Calculated properties

Crystal & Space group & Case & Functional & Remark & Result & experimental value \\
\hline
V2O3(SeO4)2 & C2/c & Cl on O's site, site 8f at 0.15 0.12 0.91 & r2SCAN with HSE06 band edges & - & (+/0) level relative to the valence band maximum 2.48 eV; (+/0) level's depth below the conduction band minimum 1.25 eV; (0/−) level relative to the valence band maximum 3.05 eV; (0/−) level's depth below the conduction band minimum 0.69 eV & - \\
zircon-type hafnium(IV) silicate & - & defect pair of a N-on-O substitution and a Si antisite on the Hf site & r2SCAN & - & (3+/+) level relative to the valence band maximum 1.06 eV; (+/0) level relative to the valence band maximum 1.36 eV; (0/−) level relative to the valence band maximum 1.74 eV; (−/2−) level relative to the valence band maximum 4.62 eV; (2−/3−) level relative to the valence band maximum 5.54 eV & - \\
chalcopyrite silver gallium ditelluride & - & interstitial H & DD-RSH-CAM & - & (+/−) level relative to the valence band maximum 0.89 eV; (+/−) level's depth below the conduction band minimum 0.70 eV & - \\
cubic BaSnO3 & Pm-3m & Sn on Ba's site & DD-RSH-CAM & further charges may be stable & (2+/0) level relative to the valence band maximum 2.30 eV; (2+/0) level's depth below the conduction band minimum 1.41 eV & - \\
Mg$_{2}$O$_{8}$Pt$_{3}$ & C2/m & vacancy on the Mg sublattice & r2SCAN with HSE06 band edges & further charges may be stable & (−/2−) level relative to the valence band maximum 1.60 eV; (−/2−) level's depth below the conduction band minimum 1.44 eV & - \\
glassy lanthanum-oxygen (40 at.% La and 60 at.% O) & - & vacancy on the La site, site-to-site average & r2SCAN & the same calculation in HSE06 failed its lab check; a learned potential made the glass & (−/2−) level relative to the valence band maximum 1.41 eV; (2−/3−) level relative to the valence band maximum 0.41 eV; (−/3−) level relative to the valence band maximum 0.91 eV & - \\
P$_{4}$RuSi$_{4}$ & P1 & N-on-P substitution, on the 1a site, fractional coordinates 0.77, 0.64, 0.56 & r2SCAN with HSE06 band edges & further charges may be stable & (0/2−) level relative to the valence band maximum 2.03 eV; (0/2−) level's depth below the conduction band minimum 0.21 eV & - \\
CaMgSe$_{2}$ & R$\bar{3}$m & Al-on-Mg substitution & HSE06 & - & (+/0) level relative to the valence band maximum 2.53 eV; (+/0) level's depth below the conduction band minimum 0.83 eV; (0/−) level relative to the valence band maximum 2.74 eV; (0/−) level's depth below the conduction band minimum 0.62 eV & - \\
PtSbSi & Pbca & Te-on-Sb substitution & DD-RSH-CAM & - & (+/0) level relative to the valence band maximum 0.16 eV; (+/0) level's depth below the conduction band minimum 0.00 eV & - \\
Al$_{2}$Mg$_{2}$S$_{5}$ & P$\bar{3}$m1 & Si-on-Al substitution & DD-RSH-CAM & - & (+/−) level relative to the valence band maximum 2.31 eV; (+/−) level's depth below the conduction band minimum 1.36 eV & - \\
La3AlO6 & Cmc21 & O vacancy, site 8b at 0.16 0.01 0.27 & r2SCAN with HSE06 band edges & - & (2+/+) level relative to the valence band maximum 3.43 eV; (2+/+) level's depth below the conduction band minimum 2.37 eV; (+/0) level relative to the valence band maximum 4.64 eV; (+/0) level's depth below the conduction band minimum 1.16 eV; (0/−) level relative to the valence band maximum 5.28 eV; (0/−) level's depth below the conduction band minimum 0.52 eV & - \\
CsSe$_{3}$TmZn & Cmcm & vacancy on the Zn sublattice & HSE06 & 4f levels left out & (0/2−) level relative to the valence band maximum 0.92 eV; (0/2−) level's depth below the conduction band minimum 2.14 eV & - \\
F$_{7}$KSc$_{2}$ & Cmmm & Zn-on-Sc substitution & r2SCAN with HSE06 band edges & further charges may be stable & (0/−) level relative to the valence band maximum 2.99 eV; (0/−) level's depth below the conduction band minimum 5.35 eV & - \\
2H-moly disulfide & - & defect pair of a F-on-S substitution and a Ta-on-Mo substitution & r2SCAN & - & (0/−) level relative to the valence band maximum 0.88 eV & - \\
hexaindium heptasulfide & P2$_{1}$/m & Cl-on-S substitution, 2e Wyckoff site, (x, y, z) = (0.83, 0.25, 0.97) & r2SCAN with HSE06 band edges & - & (+/0) level relative to the valence band maximum 0.80 eV; (+/0) level's depth below the conduction band minimum 0.01 eV & - \\
monoclinic zinc diarsenide & - & Si-on-As substitution, 4e Wyckoff site, (x, y, z) = (0.39, 0.58, 0.72) & HSE06 & - & (0/−) level relative to the valence band maximum 0.03 eV; (0/−) level's depth below the conduction band minimum 0.88 eV & - \\
glassy tin-oxygen (33.3 at.% Sn and 66.7 at.% O) & - & Mo-on-Sn substitution, site-to-site average & HSE06 & this method failed its lab check; a learned potential made the glass & (2+/+) level relative to the valence band maximum 2.20 eV; (2+/+) level's depth below the conduction band minimum 0.11 eV & - \\
4H-carborundum & P6$_{3}$mc & W-on-C substitution, 2b site (1/3, 2/3, 0.44) & DD-RSH-CAM & further charges may be stable & (3+/2+) level relative to the valence band maximum 0.71 eV; (3+/2+) level's depth below the conduction band minimum 2.64 eV; (2+/+) level relative to the valence band maximum 1.39 eV; (2+/+) level's depth below the conduction band minimum 1.96 eV; (+/0) level relative to the valence band maximum 1.89 eV; (+/0) level's depth below the conduction band minimum 1.47 eV & SiC (4H, P63mc): defect level below the conduction band 1.45 eV (for W, deep donor (+/0), approximate optical photoionization threshold, photo-induced absorption threshold) \\
Zn2TeSe & P-4m2 & Li on Zn's site & DD-RSH-CAM & - & (0/−) level relative to the valence band maximum 0.07 eV; (0/−) level's depth below the conduction band minimum 2.36 eV & - \\
CdMg$_{2}$Te$_{3}$ & Cc & F-on-Te substitution, on the 4a site, fractional coordinates 0.37, 0.09, 0.12 & r2SCAN+rVV10 with HSE06 band edges & - & (+/−) level relative to the valence band maximum 1.61 eV; (+/−) level's depth below the conduction band minimum 1.09 eV & - \\
benitoite-type BaO$_{9}$Si$_{4}$ & - & As-on-Si substitution, 6k position, fractional coordinates 0.45, 0.03, 0.25 & r2SCAN with HSE06 band edges & - & (+/−) level relative to the valence band maximum 3.37 eV; (+/−) level's depth below the conduction band minimum 2.82 eV & - \\
Cu2GaBS4 & I-4 & S on B's site & r2SCAN with HSE06 band edges & - & (2−/3−) level relative to the valence band maximum 2.13 eV; (2−/3−) level's depth below the conduction band minimum 0.95 eV & - \\
sillimanite (Al2SiO5) & Pnma & P on Si's site & DD-RSH-CAM & - & (+/−) level relative to the valence band maximum 7.52 eV; (+/−) level's depth below the conduction band minimum 2.02 eV & - \\
Lu2WO6 & P2/c & O vacancy, site 4g at 0.35 0.03 0.07 & r2SCAN with HSE06 band edges & further charges may be stable & (2+/+) level relative to the valence band maximum 3.55 eV; (2+/+) level's depth below the conduction band minimum 1.17 eV; (+/0) level relative to the valence band maximum 3.73 eV; (+/0) level's depth below the conduction band minimum 0.99 eV & - \\
YSnF7 & P21/c & Y on Sn's site & r2SCAN with HSE06 band edges & further charges may be stable & (0/−) level relative to the valence band maximum 3.00 eV; (0/−) level's depth below the conduction band minimum 4.67 eV & - \\
K$_{2}$S$_{2}$SeTh & C2/m & Pr-on-Th substitution & HSE06 & 4f levels left out & (+/−) level relative to the valence band maximum 0.88 eV; (+/−) level's depth below the conduction band minimum 2.78 eV & - \\
zinc monoxide & - & defect pair of a Cu-on-Zn substitution and an In-on-Zn substitution & HSE06 & - & (+/0) level relative to the valence band maximum 2.28 eV; (+/0) level's depth below the conduction band minimum 0.25 eV & - \\
tetragonal perovskite strontium hafnium oxide & - & vacancy on the Sr sublattice & r2SCAN with HSE06 band edges & The perfect crystal gains by a distortion that a defect or a carrier set off in another calculation, so it is probably unstable at 0 K, and these numbers are for the undistorted form & (−/2−) level relative to the valence band maximum 1.04 eV; (−/2−) level's depth below the conduction band minimum 4.68 eV & - \\
ordered LiTa$_{0.25}$Nb$_{0.75}$O$_{3}$ & R3 & Ta antisite on the Nb site, on the 3a site, fractional coordinates 0, 0, 0.11 & r2SCAN with HSE06 band edges & further charges may be stable & (4+/0) level relative to the valence band maximum 0.86 eV; (4+/0) level's depth below the conduction band minimum 4.18 eV & - \\
Al$_{2}$P$_{4}$Sr$_{3}$ & C2/c & C-on-P substitution, Wyckoff position 8f (0.16, 0.08, 0.58) & r2SCAN with HSE06 band edges & - & (0/−) level relative to the valence band maximum 0.58 eV; (0/−) level's depth below the conduction band minimum 1.40 eV & - \\
ordered GeTe$_{0.75}$Se$_{0.25}$ & R3m & Tb-on-Ge substitution, 9b site (0.16, 0.84, 0.33) & HSE06 & 4f levels left out & (+/0) level relative to the valence band maximum 0.48 eV; (+/0) level's depth below the conduction band minimum 0.00 eV & - \\
Ruddlesden-Popper Al$_{2}$La$_{2}$O$_{7}$Sr & - & Si-on-Al substitution & HSE06 & further charges may be stable & (+/0) level relative to the valence band maximum 4.35 eV; (+/0) level's depth below the conduction band minimum 0.02 eV & - \\